First-principles data

r²SCAN linear response run on Rb2NiF4 (I4/mmm), transition: Néel finished: Curie-Weiss temperature from linear response = -262 K, magnon bandwidth from linear-response theory = 71 meV, spin-wave velocity vsw from linear-response theory = 31.0 km s⁻¹